Cs$_3$Br$_2$Cl (Cmcm) was studied in SevenNet-l3i5 (machine-learned potential), where its unit cell volume equals 1158 Å³, its number of atoms in the cell equals 24 and its volume per atom equals 48.27 Å³. CsNaIn$_2$I$_4$ (P2/m) was studied in r2SCAN+rVV10, where its unit cell volume equals 347.5 Å³ and its number of formula units Z equals 1. Within DFT (r2SCAN), RuPd$_3$Ir$_2$Si$_3$ (Ima2) is found to have a unit cell volume (Z = 4) of 506.9 Å³. Rb$_3$InH$_6$ (Cmc2$_1$) was studied in DFT (r2SCAN), where its unit cell volume equals 933.2 Å³ and its number of formula units Z equals 4. NbMo (Pm-3m) was studied in DFT (LDA), where its unit cell volume equals 31.83 Å³ and its number of formula units Z equals 1. Within DFT (r2SCAN), wurtzite mercury telluride is found to have a unit cell volume of 142.5 Å³ and a number of atoms in the cell of 4. AuS$_2$Cl (C222$_1$) was studied in vdW-DF3-opt2, where its unit cell volume (Z = 4) equals 390.4 Å³. Within DFT (PBEsol), barium metatantalate (C2/m) is found to have a unit cell volume (Z = 2) of 279.0 Å³. Within DFT (PBEsol), AlYZn4 (P6/mmm) is found to have a unit cell volume (Z = 1) of 101.7 Å³. Zn$_3$CdHg$_2$S$_6$ (P1) was studied in DFT (PBEsol), where its unit cell volume (12 atoms) equals 263.1 Å³ and its volume per atom equals 21.93 Å³. Within WC, AgCuBrI (P3m1) is found to have a unit cell volume (Z = 1) of 112.3 Å³. C$_{14}$H$_{18}$O$_{12}$S$_2$Zn (P-1) was studied in r2SCAN+rVV10, where its unit cell volume equals 428.2 Å³ and its number of atoms in the cell equals 47. Within DFT (PBEsol), Cu4ZnCdO8 (F-43m) is found to have a unit cell volume (56 atoms) of 601.4 Å³. Within rMS-RPBEl, Sr2Ca2Pb2P2BiSb (Cm) is found to have a unit cell volume of 674.9 Å³ and a number of formula units Z of 2. Sc$_6$FeAs$_2$ (P-62m) was studied in DFT (PBEsol), where its unit cell volume (9 atoms) equals 170.8 Å³. YV$_8$Sb$_5$ (Pmmn) was studied in DFT (PBE), where its unit cell volume (28 atoms) equals 524.2 Å³ and its volume per atom equals 18.72 Å³. silicon carbide (I-4m2) was studied in PET-OMat-S (machine-learned potential), where its unit cell volume (20 atoms) equals 216.4 Å³. Within WC, Co2Sn2Si (P-3m1) is found to have a unit cell volume of 84.90 Å³ and a number of atoms in the cell of 5. NaLiMgAlBTe$_5$ (C222$_1$) was studied in B3LYP, where its unit cell volume (40 atoms) equals 1226 Å³ and its volume per atom equals 30.64 Å³. CoPtCuGa (F-43m) was studied in DFT (r2SCAN), where its unit cell volume (16 atoms) equals 209.3 Å³. SrBi$_2$ (Cmcm) was studied in DFT (r2SCAN), where its unit cell volume (12 atoms) equals 409.3 Å³. Within DFT (PBEsol), Ba$_2$CeO$_4$ (Pbam) is found to have a unit cell volume (14 atoms) of 252.6 Å³. Within HSE06+D3, marcasite-type ruthenium diantimonide (Pnnm) is found to have a unit cell volume (6 atoms) of 120.8 Å³. Within PET-OMat-S (machine-learned potential), CaZrPd4Bi2 (R-3m) is found to have a unit cell volume (hexagonal axes) of 500.7 Å³, a number of atoms in the cell of 24 and a volume per atom of 20.86 Å³.